First-principles data

compound; space group; system; functional; lowest Γ-point phonon frequency excluding acoustic modes (imaginary reported as negative) [1/cm]
Be6ZnS2Se5; R3m, no. 160; -; PET-OMAD-S (machine-learned potential); 43.68
CuIn3As2S2; P-4m2, no. 115; constrained to the CuIn3P2S2 lattice; SevenNet-l3i5 (machine-learned potential); 42.96
HfVSi2O7; C2, no. 5; pressurized to 3 GPa; PET-OMat-S (machine-learned potential); 131.3
Hf2RuNiBi2; I-42d, no. 122; -; SevenNet-0 (machine-learned potential); 53.70
GaGe2Sb; I-42d, no. 122; pressurized to 1.5 GPa; DFT-PBEsol; 51.49
Ca2CdNSb; P4/mmm, no. 123; constrained to the Ca2ZnNSb lattice; DFT-PBEsol; -72.34
SnPb2CGe2; I-4m2, no. 119; [001], [110] shear strain component = +5.4%; DFT-r2SCAN; 39.67
Sc5Co4Ni; P4/mmm, no. 123; +1.6% strain applied along the [100] axis; DFT-r2SCAN; 64.45
MnPd2Pb; Fm-3m, no. 225; under biaxial strain of +1.2% in the (001) plane; PET-OMat-S (machine-learned potential); 85.76
Ga2Al2AsSb3; P3m1; +1% biaxial strain in the (11-20) plane; DFT-PBEsol; 38.48
TaTi2W2Mo; Amm2; -; PET-OMAD-S (machine-learned potential); 108.1
PtPdAgIn; Pmmm, no. 47; -; DFT-PBEsol; 96.01